Computed values

CS4Sc5 in C2/m; r²SCAN; magnetic moment: 0.00 μB/formula unit